| crystal | space group | method | remark | result |
|---|---|---|---|---|
| AgBi2 | P21/m | DFT (PBEsol) | - | cell volume V (6 atoms) 166.4 Å³ |
| Mo2PSe2 | R-3m | PBE+D3(BJ) | - | cell volume V (hexagonal axes, 15 atoms) 272.5 Å³; volume per atom 18.16 Å³ |
| Bi2IrTe5 | P-3m1 | r²SCAN+rVV10 | - | cell volume V 2199 Å³; number of atoms in the cell 72 |
| Ge3Si5C4 | P3m1 | DFT (PBEsol) | - | cell volume V 171.7 Å³; number of atoms in the cell 12 |
| Nb2Al | P63/mmc | r2SCAN meta-GGA | - | cell volume V 103.1 Å³; number of atoms in the cell 6 |
| NaSr3RuO6 | R-3c | r2SCAN meta-GGA | - | cell volume V (hexagonal axes) 924.7 Å³; number of formula units Z 6 |
| K2YBiSeS3 | Pm | HSE06 hybrid DFT | - | cell volume V (Z = 1) 219.0 Å³; volume per atom 27.37 Å³ |
| Sr5Sb3H | P63/mcm | DFT (PBE) | - | cell volume V (18 atoms) 574.9 Å³ |
| Lu2PdPtP2 | Cm | DFT (PBEsol) | - | cell volume V (Z = 2) 211.6 Å³ |
| Pb3SSe2 | C2/m | DFT (PBEsol) | doubtful: it relaxed to a cell whose proportions differ from the given one's by over 8% | cell volume V (12 atoms) 329.8 Å³; volume per atom 27.48 Å³ |
| Cs2SrGeBr6 | Fm-3m | r²SCAN+rVV10 | - | cell volume V (40 atoms) 1494 Å³; volume per atom 37.35 Å³ |
| CuPt-ordered Ga2AsSb | R3m | RPBE | - | cell volume V (hexagonal axes) 332.9 Å³; number of formula units Z 3; volume per atom 27.74 Å³ |
| CuNiF3 | R-3c | PBE+U | - | cell volume V (hexagonal axes) 350.4 Å³; number of atoms in the cell 30; volume per atom 11.68 Å³ |
| zirconium tetrachloride | I-42m | HSE06+D3 | - | cell volume V (10 atoms) 350.6 Å³ |
| Fe2Pd6Pt | P21/c | r2SCAN meta-GGA | - | cell volume V (Z = 2) 264.6 Å³ |
| Ag2MgSnSe2Te2 | C2 | DFT (PBEsol) | - | cell volume V (16 atoms) 473.4 Å³ |
| Hf4Ta4Se3S | I4mm | HSE06+D3(BJ) | - | cell volume V 436.3 Å³; number of formula units Z 2 |
| Sc(C2N3)(CN2) | Pmma | r²SCAN+rVV10 | - | cell volume V (18 atoms) 300.6 Å³; volume per atom 16.70 Å³ |
| CaGa2GeN4 | I-42m | r2SCAN meta-GGA | - | cell volume V 198.9 Å³; number of atoms in the cell 16; volume per atom 12.43 Å³ |
| cubic perovskite lithium barium fluoride | - | r²SCANh | - | cell volume V 62.75 Å³; number of formula units Z 1 |
| YBiSe3 | R3m | r²SCAN+rVV10 | - | cell volume V (hexagonal axes, 15 atoms) 428.2 Å³ |
| Y2LuAlN | P4/mmm | DFT (PBEsol) | - | cell volume V (Z = 1) 102.2 Å³; volume per atom 20.44 Å³ |
| CaYNO | P4/mmm | TM | - | cell volume V 57.20 Å³; number of formula units Z 1 |
| TiVAs | P4/nmm | DFT-LDA | - | cell volume V 90.26 Å³; number of atoms in the cell 6 |